Computed values

IrAl4 (C2/m, no. 12)
functional: DFT-r2SCAN
√⟨v_F²⟩: 5.69 10⁵ m/s
a-axis plasma frequency: 4.54 eV
ωp,b: 3.20 eV
Drude plasma frequency for E ∥ c: 4.04 eV